{"formula": "cadmium telluride", "sg": "#181", "xc": "HSE06 with spin–orbit coupling", "intrinsic Seebeck coefficient at 600 K [uV/K]": -416, "intrinsic Seebeck coefficient at 900 K [uV/K]": -280}
{"formula": "Na3GdI2Br4", "sg": "#5", "xc": "r2SCAN+rVV10", "on-site magnetic moment m_Gd [Bohr magnetons]": 6.97}
{"formula": "PtV2Te6", "sg": "#12", "xc": "r2SCAN+rVV10", "electric field gradient V_zz at V [×10²¹ V/m²]": 2.65, "V-site field-gradient asymmetry parameter": 0.50, "magnitude of the V quadrupole coupling constant [MHz]": 3.34, "highest nuclear quadrupole resonance frequency of vanadium [MHz]": 0.696}
{"formula": "NbTi2AlB", "sg": "#123", "case": "on the lattice of HfTi2AlB", "xc": "PBEsol", "electronic DOS in a window of about ±0.2 eV centered on the Fermi energy [states/eV per atom]": 0.679}
{"formula": "RbGd2CuS4", "sg": "#63", "xc": "r²SCAN", "spacing between the uppermost valence band and the next one of like spin [eV]": 0.00}
{"formula": "Al2TeSe", "sg": "P-6m2", "xc": "PET-OMAD-S+D3(BJ) (machine-learned potential)", "min. optical phonon freq. at Γ (imag. as negative) [cm-1]": -40.69}
{"formula": "GeSiC", "sg": "#156", "case": "-2% uniaxial strain along [0001]", "xc": "r²SCAN", "min. optical phonon freq. at Γ (imag. as negative) [cm-1]": 90.32}
{"formula": "NiPt2O2(AsO4)", "sg": "#15", "xc": "r2SCAN+U", "calculated E_g^SOC [eV]": 0.00}